## LaCoC2 [P41]
DFT (r2SCAN) results
incompressibility: 157 GPa

## CaGe2(10-11) [P63mc, hexagonal], terminated by Ge over Ge and Ge
DFT (r2SCAN) results
electron work function: 4.50 eV